Simulation summary

compound, symmetry, case, lab value, functional, remark, result
tetragonal GaTi3N4, #139, -, -, r2SCAN, -, D_calc 5.87 g cm⁻³; energy relative to the most stable decomposition products 215 meV atom⁻¹; E_coh per atom 5.91 eV atom⁻¹; DOS(E_F) 0.28 per eV per atom
monoclinic RbC4N5, #14, -, -, r2SCAN, -, C44 3.4 GPa; C55 8.6 GPa; C66 4.1 GPa; C15 8.4 GPa; C25 1.7 GPa; C35 4.0 GPa
orthorhombic Ba2Si, #62, -, -, r2SCAN + SOC, -, valence-band spin splitting 0.00 meV; spin-splitting coefficient α_VB 0.00 eV Å; conduction-band spin splitting 0.00 meV; SOC-induced spin-splitting parameter α (conduction band) 0.00 eV Å
trigonal WHfTiO6, #149, -, -, r2SCAN, -, density of states within about 0.2 eV of the Fermi energy 0.291 states/eV per atom; spin polarization ratio near the Fermi energy 99.48 %; largest atomic spin magnetic moment 0.830 μ_B
orthorhombic HfNiRhCu, #47, -, -, r2SCAN, -, imaginary dielectric function ε_2 (interband only) at 0.5 eV 4.1; imaginary dielectric function ε_2 (interband only) at 0.75 eV 7.1; imaginary dielectric function ε_2 (interband only) at 1 eV 14; imaginary dielectric function ε_2 (interband only) at 1.25 eV 20; imaginary dielectric function ε_2 (interband only) at 1.5 eV 32; imaginary dielectric function ε_2 (interband only) at 2 eV 44
rhombohedral Y4Ag2GaAl, #166, "(10-11) face, half a plane of Al termination above Y", -, r2SCAN, -, tensile surface stress τ averaged over in-plane directions 0.9 N/m
monoclinic FeCo3Pt, #11, -1.5% (001) biaxial strain, -, HSE06, -, net magnetization 1.9 μ_B/atom
tetragonal Sr2RhCu3Ge4, #115, -, -, r2SCAN, -, ΔE_f -0.4 eV atom⁻¹
cubic NbCr, #221, "(110) face, slab thickness = 4.3 Å", -, LDA, -, net magnetization 0.7 μ_B/atom
D03 Ni3Sb, -, -, -, r2SCAN, elastically unstable, C11 178 GPa; C12 191 GPa; C44 104 GPa
cubic Ti2MoHg, #225, -, -, r2SCAN+rVV10, -, modulus of elasticity in shear 54 GPa; Young's modulus E 145 GPa
tetragonal V2O(PO4), #141, "(110) face, V2O4 termination above OP and, on the other side, OP termination above V2O4", -, r2SCAN, -, mean surface energy γ 1.60 J m-2; tensile surface stress averaged over both faces and all in-plane directions 0.1 N/m
AgAlGeSe4, I-4, at 300 K, -, r2SCAN+rVV10, -, phononic part of the thermal conductivity for heat flow along the crystallographic a axis 2.2 W/m-K; lattice thermal conductivity κ_l in the b direction 2.2 W/m-K; c-axis lattice thermal conductivity 2.2 W/m-K
Mg4P6N12S, I-43m, Tb on Mg's site, -, r2SCAN with HSE06 band edges, 4f levels left out, donor level (+/0) above E_v 5.27 eV; donor level (+/0) below E_c 1.09 eV
GeBiSbS4, -, 2D sheet, -, HSE06, -, ΔE_f -0.2 eV atom⁻¹
monoclinic Mg2HfO4, #12, -, -, r2SCAN, -, modulus of elasticity in shear 64.9 GPa; Young's modulus E 169 GPa; Poisson ratio (ν) 0.30; D_calc 5.42 g cm⁻³; modulus of hydrostatic compression 141 GPa; A^U 1.3
amorphous titanium-oxygen (33.3 at.% Ti and 66.7 at.% O), -, "K at an interstitial site, averaged over sites", -, HSE06, this method failed its lab check; a learned potential made the glass; the carrier often lies away from the defect, donor level (+/0) above E_v 3.54 eV; donor level (+/0) below E_c 0.70 eV
BeSO4, I-4, at 300 K, -, r2SCAN, -, phonon thermal conductivity 16 W/m-K; lattice thermal conductivity κ_pure of isotopically pure material 16 W/m-K; phonon thermal conductivity for a grain size of 100 nm 12 W/m-K; lattice thermal diffusivity α_L 8.2 mm²/s; C_V 1.99 MJ/(m³ K); heat-capacity-weighted anharmonic linewidth (% of frequency) 1.2
triclinic KTl2TiBr6, #2, -, -, r2SCAN+U+rVV10, -, Curie-Weiss temperature θ_CW 0.050 K
In4CaBi2, C2/m, -, -, mTASK, -, calculated E_gap 0.0 eV
cubic Y6Mg23Rh, #225, -, -, r2SCAN, -, modulus of elasticity in shear 20.3 GPa; Young's modulus E 52.7 GPa; Poisson ratio (ν) 0.30; D_calc 2.72 g cm⁻³; modulus of hydrostatic compression 43.2 GPa; A^U 2.3
rhombohedral LiZnF3, #161, -, -, r2SCAN, -, energy above the hull (EAH) 6 meV atom⁻¹; E_coh per atom 3.95 eV atom⁻¹; D_calc 4.21 g cm⁻³
monoclinic Pd3IrTe8, #12, -, -, r2SCAN+rVV10, -, 5p-projected electron count per Te site in the occupied bands 4.1; Te 5p-band center vs. E_F (occupied states) -3.49 eV
tetragonal Cs2PaO4, #139, -, -, r2SCAN, -, Fermi-level DOS projected onto Pa 6d orbitals (per eV per Pa atom) 0.009; Fermi-level DOS projected onto Pa 5f orbitals (per eV per Pa atom) 0.21; Fermi-level DOS projected onto O 2p orbitals (per eV per O atom) 0.32
tetragonal V5Mn4Co, #123, -, -, r2SCAN, -, color coordinate L* 76; color coordinate a* 0.00; yellowness (b*) -2; colour coordinate C* (CIELAB) 2
amorphous AlHfOx (Al:Hf = 93:7), -, -, -, r2SCAN+rVV10, a learned potential made the glass, harmonic c_V at 100 K 0.190 J/g·K; harmonic c_V at 150 K 0.335 J/g·K; harmonic c_V at 200 K 0.466 J/g·K; harmonic c_V at 250 K 0.573 J/g·K; harmonic c_V at 300 K 0.658 J/g·K; harmonic c_V at 400 K 0.775 J/g·K
orthorhombic Ac2Ni2In, #65, -, -, r2SCAN, -, average Bader charge of Ac 1.42 e; average Bader charge of Ni -0.95 e; average Bader charge of In -0.93 e
hexagonal Ca3N, #193, -, -, r2SCAN+rVV10, -, average Bader charge of N -2.14 e
orthorhombic Zr3Ta, #59, -, -, r2SCAN, -, reflectance trough wavelength 540 nm; reflectivity at the dip 51 %
triclinic C2H8ClN5O, #2, -, -, r2SCAN+rVV10, -, energy above the hull (EAH) 189 meV atom⁻¹; E_coh per atom 4.00 eV atom⁻¹; D_calc 1.63 g cm⁻³
cubic perovskite TlMnCl3, #221, -, "TlMnCl3 (phase not stated): ordered moment = 4.7 μB (for Mn, 4.2 K, neutron diffraction)", HSE06, -, maximum absolute local magnetic moment on Mn (atomic-sphere integration) 4.43 μ_B
tetragonal Zr2N, #141, "(101) face, slab thickness = 8.1 Å", -, r2SCAN, -, E_vac − E_F 3.0 eV